Simulation summary

- Ga5BN4As2 (P3m1): PBEsol unit-cell volume 160.7 Å³, number of formula units Z 1
- Ca3Zn4Si2 (Imm2): r2SCAN unit-cell volume (36 atoms) 714.6 Å³
- YHf2B6 (yttrium hafnium boride) (P6/mmm, hexagonal): r2SCAN unit-cell volume 95.13 Å³, number of formula units Z 1, volume per atom 10.57 Å³
- ZnW2O6 (zinc tungsten oxide) (Pmn21, orthorhombic): r2SCAN+U unit-cell volume (Z = 2) 208.8 Å³
- InNbF8 (indium niobium fluoride) (P4/mmm, tetragonal): r2SCAN+rVV10 unit-cell volume (10 atoms) 128.5 Å³
- Hf2CrIr intermetallic (P4/mmm, tetragonal): PBEsol unit-cell volume (Z = 1) 65.82 Å³
- RaBe2AsP (Cmcm): PET-MAD-S 1.6 (machine-learned potential) unit-cell volume (Z = 4) 402.5 Å³
- ScAlN2 (P3m1): r2SCAN unit-cell volume (4 atoms) 49.60 Å³, volume per atom 12.40 Å³
- YPdGa2 intermetallic (Cmcm, orthorhombic): PBEsol unit-cell volume (Z = 4) 286.3 Å³
- NaLiGe4N6 (Cm, monoclinic): PET-OMat-S (machine-learned potential) unit-cell volume 288.9 Å³, number of formula units Z 2, volume per atom 12.04 Å³
- MoNi2Si3 (molybdenum nickel silicide) (R3m, rhombohedral): LDA unit-cell volume (hexagonal axes) 239.5 Å³, number of atoms in the cell 18
- SrSbAsO6 (P312): PBEsol unit-cell volume (Z = 1) 121.4 Å³